{"compound": "delafossite silver aluminate", "space_group": "R-3m, rhombohedral", "method": "r2SCAN+D3(BJ)", "unit cell volume (hexagonal axes, 12 atoms) [Å³]": 130.4}
{"compound": "CaSc2In3", "space_group": "P4/mmm, tetragonal", "method": "PET-MAD-S 1.6 (machine-learned potential)", "unit cell volume [Å³]": 145.2, "number of atoms in the cell": 6}
{"compound": "B4Se4Cl3F", "space_group": "Amm2", "method": "SevenNet-l3i5+D3(BJ) (machine-learned potential)", "unit cell volume (24 atoms) [Å³]": 584.6}
{"compound": "CuTiRuO6", "space_group": "Pc, monoclinic", "method": "DFT-r2SCAN", "unit cell volume [Å³]": 364.7, "number of atoms in the cell": 36}